First-principles data

Compound & Space group & Method & Result \\
\hline
Zn$_{4}$STe$_{3}$ & R3m, #160 & rMS-RPBEl & unit cell volume (hexagonal axes) 643.4 Å³; number of formula units Z 3 \\
CuPtO$_{2}$ & Pmna, #53 & r2SCAN+U & unit cell volume 94.56 Å³; number of formula units Z 2 \\
Mg$_{2}$Zn$_{4}$SSe$_{5}$ & P3m1, #156 & DFT-LDA & unit cell volume (Z = 1) 274.8 Å³ \\
V$_{4}$W$_{5}$Cr & P4/mmm, #123 & r²SCAN & unit cell volume 142.5 Å³; number of formula units Z 1 \\
RhCuAl$_{4}$ & I422, #97 & DFT-LDA & unit cell volume 174.9 Å³; number of formula units Z 2; volume per atom 14.58 Å³ \\
Fe$_{3}$F$_{8}$ & Cmmm, #65 & r2SCAN+U & unit cell volume (22 atoms) 284.2 Å³ \\
LiYCr$_{2}$O$_{6}$ & Pmn2$_{1}$, #31 & PBE+U & unit cell volume (20 atoms) 207.6 Å³ \\
MgZnO2 & R-3m & r²SCAN & unit cell volume (hexagonal axes, 24 atoms) 228.2 Å³ \\
Mg$_{2}$Ga$_{2}$O$_{5}$ & R3m, #160 & HSE & unit cell volume (hexagonal axes, Z = 3) 293.3 Å³ \\
GeSiO$_{4}$ & P222$_{1}$, #17 & MACE-MPA-0 (machine-learned potential) & unit cell volume 195.5 Å³; number of formula units Z 2; volume per atom 16.29 Å³ \\
Cs$_{2}$Zn$_{3}$S$_{4}$ & Ibam, #72 & r2SCAN+rVV10 & unit cell volume (36 atoms) 902.5 Å³ \\
Co$_{2}$Au$_{2}$Se$_{5}$ & Pm, #6 & r2SCAN+rVV10 & unit cell volume (72 atoms) 1364 Å³ \\
CoRu$_{2}$Ni & P3m1, #156 & GGA-PBEsol & unit cell volume 48.29 Å³; number of atoms in the cell 4 \\
VNiPd & Pmmn, #59 & PET-OMat-S (machine-learned potential) & unit cell volume (12 atoms) 156.0 Å³ \\
Co$_{2}$PtS$_{3}$ & P$\bar{4}$m2, #115 & r2SCAN+rVV10 & unit cell volume (Z = 2) 213.2 Å³ \\
InAl$_{5}$B$_{2}$N$_{8}$ & P3m1, #156 & HSE & unit cell volume (16 atoms) 157.5 Å³; volume per atom 9.845 Å³ \\
RhSiSb & P2$_{1}$/c, #14 & r2SCAN+rVV10 & unit cell volume (Z = 4) 217.4 Å³ \\
LaYO3 & R3c & HSEsol & unit cell volume (hexagonal axes) 458.4 Å³; number of atoms in the cell 30 \\
β-K2SO4-type Ba$_{2}$SiO$_{4}$ & - & r²SCAN & unit cell volume 447.7 Å³; number of formula units Z 4; volume per atom 15.99 Å³ \\
SrGaTaO$_{5}$ & C2/c, #15 & r2SCAN+D3(BJ) & unit cell volume 432.2 Å³; number of atoms in the cell 32; volume per atom 13.51 Å³ \\
CaCoNiSi$_{2}$ & I$\bar{4}$m2, #119 & r²SCAN & unit cell volume (Z = 2) 150.6 Å³ \\
Pt$_{3}$NiSi$_{4}$ & P2$_{1}$/m, #11 & PET-OMat-S (machine-learned potential) & unit cell volume (16 atoms) 232.6 Å³ \\
LiLaOS & P4/nmm, #129 & r2SCAN+rVV10 & unit cell volume 139.2 Å³; number of atoms in the cell 8 \\
TiVCo4 & F-43m & MACE-MPA-0 (machine-learned potential) & unit cell volume 293.5 Å³; number of atoms in the cell 24 \\
Fe$_{2}$Si & P4/mmm, #123 & SevenNet-0 (machine-learned potential) & unit cell volume (Z = 2) 64.65 Å³ \\
In$_{5}$Al$_{2}$GaS$_{8}$ & C2, #5 & PET-OMat-S (machine-learned potential) & unit cell volume (32 atoms) 792.6 Å³; volume per atom 24.77 Å³ \\
Pt3In4 & R-3m & r²SCAN & unit cell volume (hexagonal axes, Z = 3) 409.7 Å³; volume per atom 19.51 Å³ \\
NiSi & Pmmn, #59 & DFT-LDA & unit cell volume (Z = 2) 44.14 Å³ \\
ordered Ba$_{0.25}$Sr$_{0.75}$S & P4/mmm, #123 & r²SCAN & unit cell volume (8 atoms) 233.1 Å³ \\
Cs$_{2}$ZnGe$_{3}$Se$_{8}$ & P2$_{1}$2$_{1}$2$_{1}$, #19 & vdW-DF2 & unit cell volume 1905 Å³; number of atoms in the cell 56; volume per atom 34.01 Å³ \\
Co$_{4}$Ni$_{3}$Cu$_{5}$ & Pmm2, #25 & GGA-PBE & unit cell volume (12 atoms) 136.1 Å³ \\
Ba$_{3}$Pd$_{2}$Hg$_{3}$ & Cmcm, #63 & r²SCAN & unit cell volume (Z = 4) 961.6 Å³ \\